First-principles data

* Sc2Ni2Zn3 (C2/m): r²SCAN unit cell volume 211.7 Å³, number of atoms in the cell 14, volume per atom 15.12 Å³
* IrPbF6 (R-3): GGA-PBEsol (remark: doubtful) unit cell volume (hexagonal axes) 390.3 Å³, number of atoms in the cell 24, volume per atom 16.26 Å³